Within r²SCAN+rVV10, Cs2ReI4Br2 (space group C2/m) is found to have a splitting between the top valence band and the next same-spin band of 0.08 eV.
FeAl2TeO8 (space group Cmmm) was studied in r²SCAN+U, where its splitting between the top valence band and the next same-spin band equals 0.42 eV.
RbNiRuCl6 (rubidium nickel ruthenium chloride) (space group P312) was studied in r²SCAN+U+rVV10, where its splitting between the top valence band and the next same-spin band equals 0.00 eV.
MnSnVCl6 (manganese tin vanadium chloride) (space group P-31c) was studied in r²SCAN+U+rVV10, where its splitting between the top valence band and the next same-spin band equals 0.00 eV.
KNa3TcO5 (potassium sodium technetium oxide) (space group C2/m) was studied in DFT (r2SCAN), where its splitting between the top valence band and the next same-spin band equals 0.00 eV.
Sr6Pt(CN2)2N3 (space group P21212) was studied in DFT (r2SCAN), where its splitting between the top valence band and the next same-spin band equals 0.00 eV.
Ba2Gd(BO3)2Cl (space group P21/m) was studied in DFT (r2SCAN), where its splitting between the top valence band and the next same-spin band equals 0.04 eV.
Nd5Tc2O12 (neodymium technetium oxide) (space group C2/m) was studied in DFT (r2SCAN), where its splitting between the top valence band and the next same-spin band equals 0.00 eV.
Within DFT (r2SCAN), GdYO3 (gadolinium yttrium oxide) (space group Pnma) is found to have a splitting between the top valence band and the next same-spin band of 0.01 eV.
Within r²SCAN+rVV10, Li2(O2)Br2 (space group C2/m) is found to have a splitting between the top valence band and the next same-spin band of 0.00 eV.
FrK2CoO2 (francium potassium cobalt oxide) (space group I4/mmm) was studied in DFT (r2SCAN), where its splitting between the top valence band and the next same-spin band equals 0.00 eV.
NaLiMnO3 (space group C2/m) was studied in r²SCAN+U, where its splitting between the top valence band and the next same-spin band equals 0.00 eV.
PbCo2F8 (lead cobalt fluoride) (space group I-42m) was studied in r²SCAN+U, where its splitting between the top valence band and the next same-spin band equals 0.60 eV.
Within DFT (r2SCAN), Na2Cu2PuS4 (sodium copper plutonium sulfide) (space group C2/m) is found to have a splitting between the top valence band and the next same-spin band of 0.07 eV.
Rb3NpSe4 (rubidium neptunium selenide) (space group P2/c) was studied in r²SCAN+rVV10, where its splitting between the top valence band and the next same-spin band equals 0.02 eV.
Within r²SCAN+rVV10, RbLiNpTe3 (rubidium lithium neptunium telluride) (space group Cmcm) is found to have a splitting between the top valence band and the next same-spin band of 0.00 eV.
(NH4)2VOF4·H2O (space group P21/c) was studied in r²SCAN+U+rVV10, where its splitting between the top valence band and the next same-spin band equals 0.00 eV and its energy offset to the valence-band maximum of the other spin channel equals 2.64 eV.
Within DFT (r2SCAN), NaGdCu6O8 (space group Pm-3) is found to have a splitting between the top valence band and the next same-spin band of 0.00 eV.
K2TcBr2F4 (space group C2/m) was studied in DFT (r2SCAN), where its splitting between the top valence band and the next same-spin band equals 0.19 eV.
KTl2NpBr6 (potassium thallium neptunium bromide) (space group P21/c) was studied in r²SCAN+rVV10, where its splitting between the top valence band and the next same-spin band equals 0.00 eV and its energy offset to the valence-band maximum of the other spin channel equals 1.51 eV.
BaCuCmTe3 (space group Cmcm) was studied in r²SCAN+rVV10, where its splitting between the top valence band and the next same-spin band equals 0.00 eV.
AgF2 (space group Cmce) was studied in DFT (r2SCAN), where its splitting between the top valence band and the next same-spin band equals 0.57 eV.
Within DFT (r2SCAN), Na6PdCl8 (sodium palladium chloride) (space group Fm-3m) is found to have a splitting between the top valence band and the next same-spin band of 0.04 eV.
LiBaMnS3 (space group P21/m) was studied in DFT (r2SCAN), where its splitting between the top valence band and the next same-spin band equals 0.00 eV.
Ac5Ru2O12 (actinium ruthenium oxide) (space group C2/m) was studied in DFT (r2SCAN), where its splitting between the top valence band and the next same-spin band equals 0.10 eV.
Within r²SCAN+U+rVV10, BaFeCl4 (barium iron chloride) (space group I4122) is found to have a splitting between the top valence band and the next same-spin band of 1.16 eV.
Within r²SCAN+rVV10, K2USnTe4 (potassium uranium tin telluride) (space group P2/m) is found to have a splitting between the top valence band and the next same-spin band of 0.01 eV.
Within DFT (r2SCAN), gadolinium dioxymonocyanamide (space group P63/mmc) is found to have a splitting between the top valence band and the next same-spin band of 0.00 eV.
Fr2CrSe2 (francium chromium selenide) (space group Ibam) was studied in r²SCAN+rVV10, where its splitting between the top valence band and the next same-spin band equals 0.07 eV.
Within r²SCAN+U, Fe9Ga7O24 (iron gallium oxide) (space group P1) is found to have a splitting between the top valence band and the next same-spin band of 0.03 eV.
Within r²SCAN+U, Co(VO)2(PO4)2·4H2O (space group P-1) is found to have a splitting between the top valence band and the next same-spin band of 0.00 eV.
Within DFT (r2SCAN), LiPdIrF6 (lithium palladium iridium fluoride) (space group P-31c) is found to have a splitting between the top valence band and the next same-spin band of 0.00 eV.